Computed values

| Compound | Space group | Theory | Result |
|---|---|---|---|
| hafnium titanium silicide HfTiSi4 | F222, #22 | rVV10 | D(E) averaged from about 0.2 eV below to about 0.2 eV above EF 0.343 states/eV per atom |
| Al5As2PSe3 | Pmm2, #25 | r2SCAN | incompressibility 54 GPa |